Within DFT (r2SCAN), BaCa2Mg2 (P4/mbm, no. 127) is found to have a real part of the dielectric function at 633 nm of -6.4 and an imaginary permittivity ε″ at 633 nm of 8.9. Mg2Ag9Sn (P4/mmm, no. 123) was studied in DFT (r2SCAN), where its real part of the dielectric function at 633 nm equals -16 and its imaginary permittivity ε″ at 633 nm equals 7.1.